Simulation summary

| compound | symmetry | system | theory | electron drift mobility in the photodiode [cm2/V·s] | μp in the photodiode [cm2/V·s] |
|---|---|---|---|---|---|
| copper beryllium indium selenide CuBe2InSe4 | #121 | wavelength: 429, thickness: 400, diameter: 20, bias: 0.8, gap: HSE06, bands: semilocal | AMSET (on r²SCAN's bands) | 388.2 | 51.1 |